When α-CV₂ is calculated with r2SCAN+D3(BJ), the volume of the conventional unit cell (Z = 4) is 127.7 Å³.
We ran r2SCAN+rVV10 on tetragonal Ag₂InBSe₄ (space group I4̄) and found that its volume of the conventional unit cell is 369.8 Å³ and its number of formula units Z is 2.
We ran PET-OMat-S (machine-learned potential) on orthorhombic HfTiSi₄ (space group F222) and found that its volume of the conventional unit cell is 366.5 Å³ and its number of atoms in the cell is 24.
When rhombohedral Ti₃W₄ (space group R3̄m) is calculated with EAM (force field), the volume of the conventional unit cell (hexagonal axes) is 351.0 Å³ and the number of atoms in the cell is 21.
We ran r2SCAN+rVV10 on tetragonal Co₂NiGa₃ (space group P4/mmm) and found that its volume of the conventional unit cell (Z = 1) is 69.30 Å³.
When XA-type Fe₂CoSi is calculated with PET-OMATPES (a learned potential that was trained on r2SCAN), at its own relaxed structure and not DFT's, the volume of the conventional unit cell is 171.7 Å³, the number of formula units Z is 4 and the volume per atom is 10.73 Å³.
We ran DFT-r2SCAN on orthorhombic KNbB₂O₆ (space group Pmn2₁) and found that its volume of the conventional unit cell is 271.0 Å³ and its number of formula units Z is 2.
We ran PET-OMAD-S (machine-learned potential) on rhombohedral Cd₆Zn₂S₃Se₅ (space group R3m) and found that its volume of the conventional unit cell (hexagonal axes) is 974.4 Å³ and its number of formula units Z is 3.
When orthorhombic Ru₂CuAl (space group Pmn2₁) is calculated with DFT-PBEsol, the volume of the conventional unit cell is 104.2 Å³ and the number of atoms in the cell is 8.
We ran BEEF-vdW on monoclinic Sr₈RhAu₂ (space group C2/m) and found that its volume of the conventional unit cell is 941.7 Å³, its number of atoms in the cell is 22 and its volume per atom is 42.80 Å³.
When GdYbAl2O6 (space group P-3m1) is calculated with DFT-PBEsol, the volume of the conventional unit cell is 116.3 Å³, the number of formula units Z is 1 and the volume per atom is 11.63 Å³.
We ran r2SCAN+rVV10 on monoclinic Tl₃MgPu₂S₆ (space group C2/m) and found that its volume of the conventional unit cell (Z = 2) is 607.0 Å³.
We ran rev-vdW-DF2 on WHfSe2Te2 (space group P-6m2) and found that its volume of the conventional unit cell is 150.1 Å³ and its number of formula units Z is 1.
When Ti2S3Te (space group P3m1) is calculated with BEEF-vdW, the volume of the conventional unit cell is 139.4 Å³ and the number of atoms in the cell is 6.
When Rb2EuGaSi4O12 (space group C2/c) is calculated with DFT-r2SCAN, the volume of the conventional unit cell (Z = 8) is 2483 Å³ and the volume per atom is 15.52 Å³.
We ran DFT-PBEsol on orthorhombic Fe₉NiSn₂ (space group Cmmm) and found that its volume of the conventional unit cell (Z = 2) is 298.8 Å³.
We ran DFT-r2SCAN on B19 NbPt and found that its volume of the conventional unit cell (Z = 2) is 64.90 Å³.
We ran DFT-r2SCAN on monoclinic KV₁₀S₁₆ (space group P2/c) and found that its volume of the conventional unit cell is 1015 Å³, its number of atoms in the cell is 54 and its volume per atom is 18.79 Å³.
When YRh2Bi2 (space group Pmmn) is calculated with DFT-PBEsol, the volume of the conventional unit cell (Z = 2) is 219.2 Å³ and the volume per atom is 21.92 Å³.
When Zr2RhGe (space group P21/m) is calculated with SevenNet-0 (machine-learned potential), the volume of the conventional unit cell is 152.3 Å³ and the number of formula units Z is 2.
We ran DFT-r2SCAN on monoclinic ScAlGe (space group C2/m) and found that its volume of the conventional unit cell is 216.5 Å³ and its number of atoms in the cell is 12.
We ran DFT-HSE06 on cubic dibarium silicide (space group Fm3̄m) and found that its volume of the conventional unit cell (12 atoms) is 511.4 Å³.
We ran r2SCAN+rVV10 on C14H17ClN2 (space group P-1) and found that its volume of the conventional unit cell (Z = 2) is 605.9 Å³.
When Na2Sr3LaCuZn4Si5 (space group R3m) is calculated with r2SCAN+rVV10, the volume of the conventional unit cell (hexagonal axes, Z = 3) is 1071 Å³.